{"formula": "V2CrIr5", "sg": "Pbam", "xc": "DFT (r2SCAN)", "highest spin moment in any atom-centred sphere [Bohr magnetons]": 2.63, "altermagnetic stabilisation energy, min E_other − min EAM [meV per magnetic atom]": -50}